DFT results

InTlS2-III
functional: DFT (PBEsol)
volume of the unit cell: 185.6 Å³
number of atoms in the cell: 8

SrRhSi2 (Cmcm)
functional: DFT (r2SCAN)
volume of the unit cell (Z = 4): 312.8 Å³

anatase-type SnO2
functional: DFT (PBE)
volume of the unit cell (12 atoms): 177.1 Å³

lithium niobate-type ZnGeO3
functional: rigid-ion Morse (force field)
volume of the unit cell (hexagonal axes, 30 atoms): 283.4 Å³
volume per atom: 9.447 Å³

VNbS2 (Pnma, #62)
functional: DFT (r2SCAN)
volume of the unit cell (Z = 4): 253.6 Å³

ZnCo2Si (Cmmm, #65)
functional: hybrid DFT (HSE06)
volume of the unit cell: 86.09 Å³
number of formula units Z: 2

Cu2Ta3S6 (Cm)
functional: DFT (PBE)
volume of the unit cell: 388.7 Å³
number of formula units Z: 2
volume per atom: 17.67 Å³

Be4BO4N (Cmc2_1, #36)
functional: DFT (r2SCAN)
volume of the unit cell (40 atoms): 265.6 Å³

TiSnPb2O6 (P4/mmm, #123)
functional: DFT (PBE)
volume of the unit cell (Z = 1): 132.5 Å³

Cd3CaO4 (Cmmm)
functional: DFT (r2SCAN)
volume of the unit cell: 213.1 Å³
number of atoms in the cell: 16
volume per atom: 13.32 Å³

Ni4GeSi (C2/m, #12)
functional: PET-OMat-S (machine-learned potential)
remark: doubtful
volume of the unit cell: 155.8 Å³
number of atoms in the cell: 12

Au7W (Fm-3m, #225)
functional: mBEEF
volume of the unit cell (Z = 4): 534.2 Å³
volume per atom: 16.70 Å³

VTiHfTe6 (P3m1, #156)
functional: rev-vdW-DF2
volume of the unit cell (Z = 1): 243.1 Å³

Zn2BaSi (Cmcm, #63)
functional: BEEF-vdW
volume of the unit cell: 377.7 Å³
number of atoms in the cell: 16

Al7GaAs8 (P3m1, #156)
functional: DFT (PBEsol)
volume of the unit cell (16 atoms): 365.1 Å³

NbBiO4 (Cmc2_1, #36)
functional: DFT (PBEsol)
volume of the unit cell (24 atoms): 328.5 Å³

Co2PtPbO4 (P2/m, #10)
functional: DFT (PBEsol)
volume of the unit cell: 90.27 Å³
number of formula units Z: 1

ZnPt3Sr2Sb4 (P-4m2, #115)
functional: r²SCAN+SOC
volume of the unit cell: 235.3 Å³
number of atoms in the cell: 10
volume per atom: 23.53 Å³

AuAgMg2 (Fm-3m, #225)
functional: PET-MAD-S 1.6 (machine-learned potential)
volume of the unit cell (Z = 4): 281.4 Å³
volume per atom: 17.59 Å³

WLu6S12 (R-3, #148)
functional: DFT (PBEsol)
volume of the unit cell (hexagonal axes): 1216 Å³
number of atoms in the cell: 57

Ga2In5AlTe2Se6 (Pm, #6)
functional: PET-MAD-S 1.6+D3(BJ) (machine-learned potential)
volume of the unit cell (16 atoms): 460.1 Å³

TiBaN2 (I-42d, #122)
functional: PET-MAD-S 1.6 (machine-learned potential)
volume of the unit cell: 271.5 Å³
number of formula units Z: 4

Nd2Zn4Sb2As3 (R-3m)
functional: DFT (r2SCAN)
volume of the unit cell (hexagonal axes, 33 atoms): 813.1 Å³

BiCaNa (P4/nmm, #129)
functional: r²SCAN+rVV10
volume of the unit cell: 214.4 Å³
number of atoms in the cell: 6
volume per atom: 35.73 Å³